First-principles data

LiGa2SbO6 (space group C2/c) by HSE06 hybrid DFT => theoretical direct band gap 3.89 eV, theoretical band-gap energy (incl. SOC) 3.84 eV, theoretical E_g^dir (with SOC) 3.89 eV
orthorhombic Fe₃N₂S (space group Cmc2₁) by r2SCAN meta-GGA => largest local moment 3.22 Bohr magnetons, magnetization 0.00 T